At the DFT-r2SCAN level, hexagonal intermetallic TbNi3Ga2 in P6/mmm shows an unscreened Drude plasma frequency ħω_p of 4.07 eV, a lowest principal unscreened plasma frequency of 2.17 eV, an energy of the lowest-lying plasmon of 14.95 eV, a plasmonic quality factor −ε1/ε2 at 633 nm of 0.34, an opaque-surface solar absorptance α_sol of 39 % and a visible light transmittance of a 10 nm film of 30 %.
At the DFT-r2SCAN level, monoclinic copper palladium selenide Cu2PdSe3 in C2/m shows an unscreened Drude plasma frequency ħω_p of 2.79 eV, a lowest principal unscreened plasma frequency of 2.21 eV, an energy of the lowest-lying plasmon of 17.85 eV, a plasmonic quality factor −ε1/ε2 at 633 nm of 0.50, an opaque-surface solar absorptance α_sol of 45 % and a visible light transmittance of a 10 nm film of 47 %.
According to DFT-r2SCAN, tetragonal intermetallic TaV2Mo in P4/mmm has an unscreened Drude plasma frequency ħω_p of 6.03 eV, a lowest principal unscreened plasma frequency of 5.06 eV, an energy of the lowest-lying plasmon of 11.08 eV, an opaque-surface solar absorptance α_sol of 35 %, a visible light transmittance of a 10 nm film of 16 % and a hyperbolic spectral bandwidth Δ(ħω) of 0.00 eV.
At the DFT-r2SCAN level, tetragonal intermetallic Au2CuAl in P4/mmm shows an unscreened Drude plasma frequency ħω_p of 8.26 eV, a lowest principal unscreened plasma frequency of 8.00 eV, a plasmonic quality factor −ε1/ε2 at 633 nm of 0.77, an opaque-surface solar absorptance α_sol of 25 %, a visible light transmittance of a 10 nm film of 33 % and a hyperbolic spectral bandwidth Δ(ħω) of 0.00 eV.
According to DFT-r2SCAN, orthorhombic strontium iridium silicide SrIrSi2 in Cmcm has an unscreened Drude plasma frequency ħω_p of 4.85 eV, a lowest principal unscreened plasma frequency of 3.04 eV, an energy of the lowest-lying plasmon of 15.77 eV, a plasmonic quality factor −ε1/ε2 at 633 nm of 0.15, an opaque-surface solar absorptance α_sol of 43 % and a visible light transmittance of a 10 nm film of 38 %.
According to DFT-r2SCAN, tetragonal SrIrSiN in P4/nmm has an unscreened Drude plasma frequency ħω_p of 2.23 eV, a lowest principal unscreened plasma frequency of 0.91 eV, an energy of the lowest-lying plasmon of 16.18 eV, an opaque-surface solar absorptance α_sol of 61 %, a visible light transmittance of a 10 nm film of 45 % and a hyperbolic spectral bandwidth Δ(ħω) of 0.00 eV.
According to DFT-r2SCAN, CaPt2Al in Pmmn has an unscreened Drude plasma frequency ħω_p of 4.75 eV, a lowest principal unscreened plasma frequency of 2.39 eV, an energy of the lowest-lying plasmon of 10.86 eV, a plasmonic quality factor −ε1/ε2 at 633 nm of 0.41, an opaque-surface solar absorptance α_sol of 40 % and a visible light transmittance of a 10 nm film of 33 %.
At the DFT-r2SCAN level, monoclinic intermetallic Rh2CuAl8 in C2/m shows an unscreened Drude plasma frequency ħω_p of 4.54 eV, a lowest principal unscreened plasma frequency of 3.86 eV, an energy of the lowest-lying plasmon of 18.10 eV, an opaque-surface solar absorptance α_sol of 39 %, a visible light transmittance of a 10 nm film of 20 % and a hyperbolic spectral bandwidth Δ(ħω) of 0.00 eV.
At the DFT-r2SCAN level, tetragonal intermetallic SrAu4Al4 in I4/m shows an unscreened Drude plasma frequency ħω_p of 3.34 eV, a lowest principal unscreened plasma frequency of 3.20 eV, an energy of the lowest-lying plasmon of 10.85 eV, an opaque-surface solar absorptance α_sol of 44 %, a visible light transmittance of a 10 nm film of 17 % and a hyperbolic spectral bandwidth Δ(ħω) of 0.00 eV.
According to DFT-r2SCAN, tetragonal intermetallic NiRh3In4 in I4/mmm has an unscreened Drude plasma frequency ħω_p of 5.05 eV, a lowest principal unscreened plasma frequency of 4.16 eV, an energy of the lowest-lying plasmon of 12.11 eV, a plasmonic quality factor −ε1/ε2 at 633 nm of 0.13, an opaque-surface solar absorptance α_sol of 44 % and a visible light transmittance of a 10 nm film of 36 %.
At the DFT-r2SCAN level, Sr2NiCu3Si2 in P3m1 shows an unscreened Drude plasma frequency ħω_p of 4.53 eV, a lowest principal unscreened plasma frequency of 1.92 eV, an energy of the lowest-lying plasmon of 12.21 eV, a plasmonic quality factor −ε1/ε2 at 633 nm of 0.40, an opaque-surface solar absorptance α_sol of 42 % and a visible light transmittance of a 10 nm film of 44 %.
At the DFT-r2SCAN level, orthorhombic intermetallic SrAg5In2 in Immm shows an unscreened Drude plasma frequency ħω_p of 5.58 eV, a lowest principal unscreened plasma frequency of 5.07 eV, an energy of the lowest-lying plasmon of 7.33 eV, a plasmonic quality factor −ε1/ε2 at 633 nm of 1.5, an opaque-surface solar absorptance α_sol of 24 % and a visible light transmittance of a 10 nm film of 37 %.